formula, symmetry, case, theory, E(+/0) - E_VBM [eV], donor ionization energy (+/0) [eV], acceptor ionization energy (0/−) [eV], E_CBM - E(0/−) [eV]
Sr2NbN3, C2/c, substitutional W on the Nb site (W(Nb)), DD-RSH-CAM, 3.06, 0.83, 3.50, 0.38